First-principles data

ordered Mg0.2Hg0.4Zn0.4Te (space group C2) by r2SCAN -> unit-cell volume (20 atoms) 645.7 Å³
Ca2HgN2 (space group I4/mmm) by r2SCAN+rVV10 -> unit-cell volume (10 atoms) 168.8 Å³